Calculated properties

At the r²SCAN level, NbB (niobium monoboride) (Pnma, no. 62) shows a lightness in the CIE L*a*b* color space of 77, a CIELAB a* (+ red, − green) of 2, a CIELAB b* of 4 and a C* of 4.
According to r2SCAN with spin–orbit coupling, holes in WO2Cl2 (Pmc21) has a thermopower at 900 K for a doping level of 1e+18 cm⁻³ of 874 uV/K, a thermopower at 900 K for a doping level of 1e+19 cm⁻³ of 675 uV/K, a thermopower at 900 K for a doping level of 1e+20 cm⁻³ of 477 uV/K and a thermopower at 900 K for a doping level of 1e+21 cm⁻³ of 280 uV/K.
At the r²SCAN level, Ba₅Re₃O₁₅Cl (P6₃cm, no. 185) shows a maximum e_33 over all directions of 0.32 C m⁻², an effective d_33 along the optimum direction of 6.8 pC/N, a largest shear piezoelectric strain coefficient of 10.2 pC/N, an absolute value of the hydrostatic piezoelectric charge coefficient of 0.4 pC/N, a highest longitudinal piezoelectric coefficient g of 67.6 mV m/N and a maximum thickness-mode electromechanical coupling coefficient k_t² of 1.2 %.
At the r²SCAN level, Li₂AlH₅ (Cmcm, no. 63) shows an Al–H nearest-neighbor distance of 1.67 Å and a Li–H nearest-neighbor distance of 1.83 Å.